InBaO3 in No. 221
functional: DFT-r2SCAN
elastic constant C11: 220 GPa
elastic constant C12: 66.5 GPa
elastic constant C44: 32.2 GPa

AlNiMg in No. 62
functional: DFT-r2SCAN
elastic constant C44: 59.3 GPa
elastic constant C55: 29.7 GPa
elastic constant C66: 76.5 GPa

Sc2GeO5 in No. 15
functional: DFT-r2SCAN
elastic constant C46: 12.4 GPa

Hg2P3Cl in C2/c
functional: DFT-r2SCAN
elastic constant C46: -11.5 GPa

Cu3O6P in No. 36
functional: DFT-r2SCAN
elastic constant C44: 22.6 GPa
elastic constant C55: 48.5 GPa
elastic constant C66: 27.6 GPa

W2Cr3Mn3O16 in No. 1
functional: r2SCAN+U
elastic constant C44: 65.4 GPa
elastic constant C55: 58.2 GPa
elastic constant C66: 74.1 GPa
elastic constant C14: -0.1 GPa
elastic constant C15: 0.2 GPa
elastic constant C16: -0.5 GPa

CaV4O10 in Pmm2
functional: r2SCAN+U and HSE06
elastic constant C44: 20.7 GPa
elastic constant C55: 31.9 GPa
elastic constant C66: 63.6 GPa

RbCeSe2 in R-3m
functional: r2SCAN+rVV10
elastic constant C11: 70.8 GPa
elastic constant C12: 20.7 GPa
elastic constant C13: 23.2 GPa
elastic constant C33: 57.2 GPa
elastic constant C44: 23.4 GPa
elastic constant C14: 9.4 GPa

Hf3Pd4 in R-3
functional: DFT-r2SCAN
elastic constant C11: 217 GPa
elastic constant C12: 153 GPa
elastic constant C13: 134 GPa
elastic constant C33: 251 GPa
elastic constant C44: 31.9 GPa
elastic constant C14: -3.9 GPa

Mg7Y in No. 139
functional: DFT-r2SCAN
elastic constant C11: 51.3 GPa
elastic constant C12: 39.8 GPa
elastic constant C13: 32.1 GPa
elastic constant C33: 55.0 GPa
elastic constant C44: 42.3 GPa
elastic constant C66: 39.2 GPa

PdNb2Se6 in No. 12
functional: r2SCAN+rVV10
elastic constant C46: -4.8 GPa

Hf5GaS8 in No. 12
functional: DFT-r2SCAN
elastic constant C44: 34.0 GPa
elastic constant C55: 30.6 GPa
elastic constant C66: 39.1 GPa
elastic constant C15: 1.7 GPa
elastic constant C25: 2.2 GPa
elastic constant C35: 12.5 GPa

KSb2Se4 in No. 2
functional: r2SCAN+rVV10
elastic constant C11: 28.6 GPa
elastic constant C12: 14.3 GPa
elastic constant C13: 18.2 GPa
elastic constant C22: 53.8 GPa
elastic constant C23: 18.5 GPa
elastic constant C33: 37.3 GPa

Zr3O3N2 in No. 36
functional: DFT-r2SCAN
elastic constant C11: 290 GPa
elastic constant C12: 150 GPa
elastic constant C13: 120 GPa
elastic constant C22: 330 GPa
elastic constant C23: 103 GPa
elastic constant C33: 294 GPa

Cu3AuS2 in P1
functional: DFT-r2SCAN
elastic constant C44: 37.7 GPa
elastic constant C55: 23.3 GPa
elastic constant C66: 19.4 GPa
elastic constant C14: 4.1 GPa
elastic constant C15: 2.6 GPa
elastic constant C16: -5.2 GPa

Sn2Th in No. 63
functional: DFT-r2SCAN
elastic constant C11: 122 GPa
elastic constant C12: 59.0 GPa
elastic constant C13: 65.1 GPa
elastic constant C22: 88.8 GPa
elastic constant C23: 51.4 GPa
elastic constant C33: 140 GPa